Computed values

crystal & space group & method & C$_V$,m at 50 K [J/(mol K)] & C$_V$,m at 100 K [J/(mol K)] & C$_V$,m at 200 K [J/(mol K)] & C$_V$,m at 298 K [J/(mol K)] & C$_V$,m at 600 K [J/(mol K)] & C$_V$,m at 1000 K [J/(mol K)] \\
\hline
LaAuO3 & Pbcm & DFT (r2SCAN) & 23.0 & 50.0 & 83.5 & 100.5 & 117.5 & 122.0 \\
Sn$_4$Sr & Cmcm & DFT (r2SCAN) & 79.5 & 109.5 & 120.5 & 123.0 & 124.0 & 124.5 \\